First-principles data

| Crystal | Symmetry | Case | Functional | Result |
|---|---|---|---|---|
| Cs3PO3S | P21/m | gap: HSE06, wavelength: 589, thickness: 500 | r2SCAN with independent particles and HSE06's gap, at 589 nm | refractive index at 589 nm, if that lies below the direct gap 1.78; birefringence at 589 nm, if that lies below the direct gap 0.062 |
| CsBeBN2 | Pmc21 | - | r2SCAN+rVV10 | density 4.15 g/cm³; cohesive energy 5.15 eV/atom |